Simulation summary

r²SCAN+D3(BJ) gives SrZrO3 in C2/c a calculated smallest direct gap of 4.696 eV.
r2SCAN predicts that orthorhombic CoRh$_2$Pt$_5$ in No. 69 has a log moment slope with log volume of 2.12 and a hydrostatic bulk modulus of 237 GPa.